DFT results

When LaMg3P3 (#194) is calculated with DFT-r2SCAN, the cell volume is 330.1 Å³ and the number of atoms in the cell is 14.

When Cd5HgS5Te (#156) is calculated with DFT-PBEsol, the unit-cell volume (12 atoms) is 314.2 Å³ and the volume per atom is 26.18 Å³.

We ran DFT-r2SCAN on Fe5O8 (#12) and found that its unit cell volume is 290.9 Å³ and its number of formula units Z is 2.

When BiAsSe2Te (R3m) is calculated with PBEsol+D3, the unit cell volume (hexagonal axes, Z = 3) is 384.6 Å³.

When Sc5Sn2Bi2 (#64) is calculated with r²SCAN+rVV10, the unit cell volume (36 atoms) is 880.9 Å³.

When Ti8In2N4SeS (#44) is calculated with PET-OMAD-S (machine-learned potential), the unit cell volume is 421.8 Å³ and the number of atoms in the cell is 32.

When InGaAl3As5 (#160) is calculated with GFN1-xTB (tight binding), the volume of the unit cell (hexagonal axes) is 686.1 Å³, the number of formula units Z is 3 and the volume per atom is 22.87 Å³.

We ran PET-OMat-S (machine-learned potential) on TiOF2 (#15) (remark: doubtful) and found that its unit cell volume (Z = 4) is 226.2 Å³.

We ran DFT-r2SCAN on SrYAl3O7 (Cmm2) and found that its cell volume (Z = 4) is 620.2 Å³.

We ran DFT-r2SCAN on CaB6 (#221) and found that its unit-cell volume is 70.94 Å³, its number of atoms in the cell is 7 and its volume per atom is 10.13 Å³.

When Y2TaNbO8 (C2) is calculated with optB88-vdW, the cell volume is 299.2 Å³, the number of atoms in the cell is 24 and the volume per atom is 12.47 Å³.

We ran r²SCAN+rVV10 on NaIn5Te8 (I-4m2) and found that its unit cell volume (28 atoms) is 1015 Å³.

When La2RhZnC (P4/mmm) is calculated with r²SCAN+D3(BJ)+SOC, the unit cell volume is 109.5 Å³ and the number of formula units Z is 1.

When GeTe (#216) is calculated with DFT-PBEsol, the volume of the unit cell is 302.8 Å³ and the number of atoms in the cell is 8.

We ran Stillinger-Weber (force field) on Cd5ZnS4Te2 (#8) and found that its volume of the unit cell is 643.5 Å³ and its number of atoms in the cell is 24.

We ran PET-OMAD-S (machine-learned potential) on Ir2Rh2Cu (#8) and found that its unit-cell volume is 133.2 Å³ and its number of atoms in the cell is 10.

When HfCoB (#189) is calculated with DFT-PBEsol, the volume of the conventional unit cell is 103.1 Å³, the number of formula units Z is 3 and the volume per atom is 11.45 Å³.

When cubic ZrC is calculated with DFT (LDA), the unit-cell volume (8 atoms) is 99.42 Å³.

We ran DFT-HSE06 on PbCl2-type CdF2 and found that its unit-cell volume (12 atoms) is 149.0 Å³ and its volume per atom is 12.42 Å³.

When BiI (#216) is calculated with PBE+D3(BJ), the unit cell volume (Z = 4) is 410.8 Å³.

When Sc2BiSbO8 (Cmmm) is calculated with SevenNet-0 (machine-learned potential), the volume of the conventional unit cell (Z = 2) is 307.4 Å³.

When GaIn2P3 (I-4m2) is calculated with PET-MAD-S 1.6 (machine-learned potential), the unit cell volume (12 atoms) is 285.6 Å³.

When AgCuAl2Te4 (#82) is calculated with r²SCAN+rVV10, the volume of the conventional unit cell is 457.3 Å³ and the number of formula units Z is 2.

We ran DFT-r2SCAN on Hf4Ti2RhIr5Bi2Sb4 (#11) and found that its cell volume V is 713.5 Å³ and its number of atoms in the cell is 36.